Simulation summary

Formula; Space group; System; Functional; Remark; Result
Cs2OsCl5Br; I4mm; (100) surface, 3.6 Å film; r2SCAN; -; surface electron affinity χ 4.77 eV
Sc4RuSb; P21/m; -; r2SCAN; -; "main component Vzz of the EFG tensor at Ru -4.86 ×10²¹ V/m²; ruthenium electric field gradient (EFG) asymmetry parameter 0.74; absolute value of the nuclear quadrupole coupling constant of ruthenium 54.1 MHz; highest nuclear quadrupole resonance frequency of ruthenium 14.9 MHz; main component Vzz of the EFG tensor at Sb 12.8 ×10²¹ V/m²; antimony electric field gradient (EFG) asymmetry parameter 0.42"
hexagonal BaCu intermetallic; #194; -; PBEsol; -; computed band gap 0.00 eV
monoclinic CaPt3P2F2; #12; no spin; r2SCAN; -; cell volume per atom 15.9 Å³ per atom
Sr2CaTi3O9; Fmm2; -; r2SCAN; -; energy separation ΔE to the next valence band 0.00 eV
RhPt6Cu; P4/mmm; -; r2SCAN; -; "rhodium electric field gradient (EFG) asymmetry parameter 0.00; main component Vzz of the EFG tensor at Cu 1.09 ×10²¹ V/m²; copper electric field gradient (EFG) asymmetry parameter 0.00; absolute value of the nuclear quadrupole coupling constant of copper 5.82 MHz; highest nuclear quadrupole resonance frequency of copper 2.91 MHz"
a-Si0.4N0.4O0.2; -; O-site vacancy (VO); HSE06; "this method missed its lab check in oxides; a learned potential made the glass; only 4 of 12 sites gave a value"; SD of vertical charge transition level from E_VBM across defect sites (q: 0 → -1) 0.61 eV
CdHgSe2; R3m; -; PBEsol; -; cell volume per atom 28.6 Å³ per atom